Calculated properties

formula; space group; method; remark; ΔE relative to R3c [meV atom⁻¹]
silver(I) nitrate (AgNO₃); R-3c, rhombohedral; LDA; doubtful: it includes the strain energy of another functional's geometry; 0.020